First-principles data

* CaNiMoO(PO4)2 in Pnma, no. 62: r2SCAN+U nearest neighbours (P–O) 1.52 Å, nearest neighbours (Mo–O) 1.84 Å, nearest neighbours (Ni–O) 2.05 Å, nearest neighbours (Ca–O) 2.34 Å
* CsK2I3 in Immm, no. 71: r2SCAN+rVV10 nearest neighbours (K–I) 3.48 Å, nearest neighbours (Cs–I) 3.66 Å
* YAcFe2O6 in Cm, no. 8: r2SCAN+U nearest neighbours (Fe–O) 1.99 Å, nearest neighbours (Y–O) 2.28 Å, nearest neighbours (Ac–O) 2.44 Å
* AgPbInF6 in P42nm, no. 102: DFT-r2SCAN nearest neighbours (In–F) 2.09 Å, nearest neighbours (Ag–F) 2.39 Å, nearest neighbours (Pb–F) 2.41 Å
* Ba2P7Cl in P21/m: r2SCAN+rVV10 nearest neighbours (P–P) 2.14 Å, nearest neighbours (Ba–Cl) 3.14 Å
* TiPdAu4 in P21/m, no. 11: DFT-r2SCAN nearest neighbours (Ti–Au) 2.73 Å, nearest neighbours (Pd–Au) 2.81 Å, nearest neighbours (Au–Au) 2.82 Å
* Gd5Rh3 in P63/mcm, no. 193: DFT-r2SCAN nearest neighbours (Gd–Rh) 2.86 Å
* Rb2Y2NpS6 in C2/m: r2SCAN+rVV10 nearest neighbours (Np–S) 2.70 Å, nearest neighbours (Y–S) 2.75 Å, nearest neighbours (Rb–S) 3.34 Å
* Cs3Rb4Au5O2 in Immm: DFT-r2SCAN nearest neighbours (Au–O) 2.01 Å, nearest neighbours (Rb–O) 2.77 Å, nearest neighbours (Cs–O) 2.81 Å, nearest neighbours (Rb–Au) 3.45 Å
* Nb2W2Mo3 in C2/m, no. 12: DFT-r2SCAN nearest neighbours (W–Mo) 2.73 Å, nearest neighbours (Nb–Mo) 2.75 Å
* SrPdAl in P4/nmm, no. 129: DFT-r2SCAN nearest neighbours (Pd–Al) 2.56 Å, nearest neighbours (Sr–Pd) 3.32 Å
* Cs3ZrOF5 in I4mm, no. 107: DFT-r2SCAN nearest neighbours (Zr–O) 1.87 Å, nearest neighbours (Zr–F) 2.07 Å, nearest neighbours (Cs–F) 2.81 Å